Calculated properties

Task: estimate the DFT-r2SCAN result for GdPaRu₂ [#123].
Answer: imaginary part of the interband dielectric function at 3 eV 23 and imaginary part of the interband dielectric function at 5 eV 11

Q: What does DFT-r2SCAN give for BaInSi [Imma]?
A: The formation energy from the elements is -0.50 eV per atom.